Crystal & Space group & Case & Method & Remark & Result \\
\hline
SrHfF6 & No. 14 & free holes & HSE06 + SOC & The holes are so heavy that they may hop rather than move in bands, which the calculation assumes & peak thermoelectric power factor per relaxation time at room temperature 1.1 ×10¹⁰ W/(m K² s); peak thermoelectric power factor per relaxation time at 600 K 1.8 ×10¹⁰ W/(m K² s); peak thermoelectric power factor per relaxation time at 900 K 2.1 ×10¹⁰ W/(m K² s) \\
Na4OI2 (0 0 1) & No. 139 & I termination above Na, from the bulk band edges & HSE06 & - & surface ionisation energy 5.5 eV \\
Mg(BF4)2 & No. 12 & - & r²SCAN+rVV10 and r²SCAN & - & electron Fröhlich coupling constant 2.82; E_b (electron polaron) 244 meV; polaron effective mass m*_p (electron) 1.1 m₀; mean energy of the longitudinal polar phonons 83 meV \\
CsK3Zn2H8 & No. 164 & - & r²SCAN & - & EFG tensor eigenvalue V_zz for Cs -15.8 ×10²¹ V/m²; cesium electric field gradient (EFG) asymmetry parameter 0.00; magnitude of the Cs quadrupole coupling constant 1.31 MHz; highest zero-field quadrupole resonance frequency of the Cs nuclei 0.280 MHz; EFG tensor eigenvalue V_zz for Zn 0.165 ×10²¹ V/m²; zinc electric field gradient (EFG) asymmetry parameter 0.00 \\
GdBiF6 & No. 38 & - & r²SCAN & - & average spin moment per Gd atom including induced moments 7 μB \\
Ba9Bi4C6H6Te4I5F17 & No. 143 & - & rev-vdW-DF2 & - & magnetization M 0.0 Bohr magnetons per atom \\
Fe3GaAl2 & No. 47 & - & r²SCAN & - & DOS at the Fermi level 0.22 per eV per atom \\
LiAlSi2O6 & No. 15 & Mg_Al center & r²SCAN with HSE06 band edges & further charges may be stable & emission FWHM at room temperature for electron capture in charge state 0 0.88 eV \\
melt-quenched amorphous As0.47Se0.53 & - & - & r²SCAN+rVV10 & a learned potential made the glass & harmonic c_V at 500 K 0.317 J g⁻¹ K⁻¹; harmonic c_V at 600 K 0.319 J g⁻¹ K⁻¹ \\
Cs2LiAgThO4 & No. 8 & - & r²SCAN & - & lowest ω_opt(Γ) (< 0 if imaginary) 48.36 cm^-1 \\
CuIn3Sb2Te2 & No. 115 & evaluated at temperature T = 300 K & r²SCAN+rVV10 & - & size of cubic forces relative to harmonic forces in per cent for classical thermal motion 20; percentage of the inverse lifetime of heat-carrying phonons due to four-phonon collisions 20; wave-like tunneling share of κ_L in percent 1 \\
YbAu2Si2 & I4/mmm & - & r²SCAN & - & wavelength of the dip in reflectivity 620 nm; minimum reflectance of the dip 41 % \\
SnHg2Zn2S5 & No. 20 & - & HSE06 & - & calculated bandgap 0.8 eV \\
AuSn & No. 62 & - & r²SCAN & - & real relative permittivity (n² − k²) at 633 nm -22; optical dielectric constant (imaginary part, 633 nm) 27 \\
YNb3(PO4)6 & No. 146 & - & r²SCAN & - & band center of the strongest IR absorption 918 cm^-1; infrared intensity I_IR of the strongest IR-active phonon 10665 km/mol; total infrared absorption intensity 52818 km/mol; highest polar longitudinal optical phonon frequency 1285 cm^-1 \\
La2Pt3CuAs4 & No. 115 & - & r²SCAN & - & wavelength of the dip in reflectivity 650 nm; minimum reflectance of the dip 41 % \\
Zr5Pb3Ge & No. 193 & - & r²SCAN & - & formation enthalpy -0.6 eV per atom \\
Tl5PSe4Cl2 & No. 38 & - & r²SCAN+rVV10 & - & formation enthalpy -0.6 eV per atom \\
CsBaScBr6 & No. 163 & - & r²SCAN+rVV10 shifted to the HSE06 gap & - & E_onset (direct absorption, α = 1/μm) 4.93 eV; calculated blueshift of the absorption onset from the bandgap 0.00 eV; E_onset (direct absorption, α = 10/μm) 4.97 eV; 589 nm absorption coefficient due to k-conserving transitions 0.00 per μm; η_max of an ideal 0.5 μm thick solar cell (direct transitions only) 0.0 % \\
Sr4CrFeO6 & No. 12 & - & HSE06 & - & calculated bandgap 1.8 eV \\
Y3Pd5Ag & P63/mcm & - & r²SCAN & - & ε″ (interband, 3 eV) 11; ε″ (interband, 5 eV) 6.7 \\
AgAl5Te8 & No. 111 & - & r²SCAN+rVV10 & - & shear elastic modulus 17.8 GPa; tensile modulus 45.7 GPa; Poisson's ratio 0.28; density 4.82 g/cc; bulk modulus (K) 34.4 GPa; universal anisotropy 0.90 \\
TaVO5 & No. 14 & F_O center, site 4e, (x, y, z) = (0.01, 0.52, 0.26), μ limit with the lowest defect E_form & r²SCAN with HSE06 band edges & further charges may be stable & defect formation enthalpy with the Fermi energy at midgap -0.85 eV \\
melt-quenched amorphous Si0.56Na0.28B0.16O1.5 & - & - & r²SCAN+rVV10 & a learned potential made the glass & average bond length 1.857 angstrom; formation energy per atom (E_form) -2.765 eV per atom \\